Simulation summary

| Crystal | Symmetry | Method | Result |
|---|---|---|---|
| TaRhCu4 | F-43m, #216 | r2SCAN-L | conventional cell volume 307.5 Å³; number of formula units Z 4 |
| InGa3N3As | Cm, #8 | GFN1-xTB (tight binding) | conventional cell volume 253.5 Å³; number of atoms in the cell 16 |
| GeSn2N4 | Pm, #6 | PET-OMat-S (machine-learned potential) | conventional cell volume (Z = 2) 213.9 Å³ |
| Na2LiCe3S6 | C2/m, #12 | r²SCAN | conventional cell volume (24 atoms) 580.6 Å³; volume per atom 24.19 Å³ |